Simulation summary

| formula | space group | case | functional | result |
|---|---|---|---|---|
| ScAuZn₂ | F4̄3m, #216 | - | r²SCAN | elastic constant C11 120 GPa; elastic constant C12 102 GPa; elastic constant C44 50.2 GPa |
| Sr2AgAuO4 | C2/m | - | r²SCAN + SOC | intrinsic carrier conc. (T = 900 K) 1.2e+16 cm⁻³ |
| Nb₆CrGa₃N₂ | R32, #155 | double counting: fixed, bands: r2scan, kelvin: 600 | r²SCAN+DMFT at 600 K with a fixed double counting, paramagnetic | DMFT-calculated electronic gap of the paramagnet 0.0 eV; long-time μ_loc (DMFT) 1.62 μB; instantaneous local moment from dynamical mean-field theory 2.58 μB |
| BaNbS₃ | P6₃/mmc, #194 | - | r²SCAN | R(450 nm) 29 %; R(550 nm) 34 %; R(633 nm) 32 %; R(650 nm) 31 % |
| Bi₂Sb₂S₃Se₃ | R3m, #160 | - | HSE06+D3(BJ) | lowest optical phonon frequency at Γ (imaginary shown as negative) 20.37 cm⁻¹ |
| LaZn3As3 | Pnma | Zn on As's site, site 4c at 0.14 0.25 0.57 | r²SCAN with HSE06 band edges | no. of unpaired e⁻ (charge +1) 0.00; no. of unpaired e⁻ (charge 0) 1 |
| MgPSeS2 | C2/m | electrons | r²SCAN + SOC | S (900 K, doping 1e+18 cm⁻³) -697 μV K⁻¹; S (900 K, doping 1e+19 cm⁻³) -499 μV K⁻¹; S (900 K, doping 1e+20 cm⁻³) -303 μV K⁻¹; S (900 K, doping 1e+21 cm⁻³) -130 μV K⁻¹ |
| GdKO₂ | R3̄m, #166 | - | SevenNet-0 (machine-learned potential) | formation energy -2.5 eV atom⁻¹ |